tetragonal GdPuMn2As2O2 (P4mm)
functional: r²SCAN
solar-weighted absorptance of an optically thick sample: 67 %
daylight transmittance of a 10 nm film: 42 %
⟨ε_2^inter⟩ (800–2500 nm): 3.7